## Sc2AgSn3 (C2/c)
r²SCAN results
volume: 22.3 Å³/atom

## W<sub>2</sub>HfS<sub>5</sub>Te (Cm)
HSE06+D3 results
volume: 20.9 Å³/atom

## VWB2 (Amm2), at 10 GPa
AM05 results
volume: 9.3 Å³/atom

## Sr<sub>3</sub>NiIrO<sub>6</sub> (R-3c)
r2SCAN+U results
volume: 13.5 Å³/atom

## C<sub>14</sub>H<sub>14</sub>ClN<sub>3</sub>O<sub>2</sub> (P2<sub>1</sub>)
r2SCAN+rVV10 results
volume: 9.6 Å³/atom

## GdYO<sub>2</sub>F<sub>2</sub> (C2/m)
HSE06 results
volume: 13.5 Å³/atom

## K<sub>3</sub>Ca<sub>2</sub>HfO<sub>6</sub> (C2/m)
r²SCAN results
volume: 15.4 Å³/atom

## Sc<sub>4</sub>P<sub>3</sub>Te (P6<sub>3</sub>/mmc)
r2SCAN+rVV10 results
volume: 20.1 Å³/atom